First-principles data

Calculations on Bi2SF4 (P42/mnm) with DFT-r2SCAN yield a principal EFG component V_zz at the Bi site of -31.4 ×10²¹ V/m², a quadrupole asymmetry parameter for bismuth of 0.75, a Bi NQCC (absolute value) of 321 MHz, a highest NQR transition frequency for Bi of 51.0 MHz, a principal EFG component V_zz at the S site of -1.54 ×10²¹ V/m² and a quadrupole asymmetry parameter for sulfur of 0.10.